Compound & Space group & Theory & Result \\
\hline
In14GaBi & P4/mmm & r2SCAN meta-GGA & unit cell volume (16 atoms) 421.8 Å³; volume per atom 26.36 Å³ \\
Zr2Pt3Al5 & Cmc21 & r2SCAN meta-GGA & unit-cell volume (Z = 4) 676.4 Å³ \\
GdNiC2 & #38 & r2SCAN meta-GGA & conventional cell volume (8 atoms) 99.44 Å³; volume per atom 12.43 Å³ \\
CuAlSnSe4 & #74 & r2SCAN meta-GGA & unit cell volume (28 atoms) 625.0 Å³ \\
Nb3Cl8 & #164 & r²SCAN+rVV10 & unit cell volume 482.5 Å³; number of formula units Z 2 \\
La10Ag8ZnCu & I4/mmm & DFT (PBEsol) & unit-cell volume 1037 Å³; number of atoms in the cell 40 \\
Fe6InGe & #123 & GAM & volume of the conventional unit cell 107.8 Å³; number of atoms in the cell 8 \\
Zn2InAl3O8 & R-3m & r2SCAN meta-GGA & volume of the unit cell (hexagonal axes) 429.3 Å³; number of formula units Z 3; volume per atom 10.22 Å³ \\